amorphous C65B28H7 at 1.862 g/cm³
functional: r2SCAN+rVV10
remark: a learned potential made the glass
tensile modulus: 169 GPa
mean coordination number: 3.30
mean bond length ⟨d⟩: 1.528 angstrom
per-atom formation energy: 0.412 eV atom⁻¹
pressure (−Tr(σ)/3): -2.4 GPa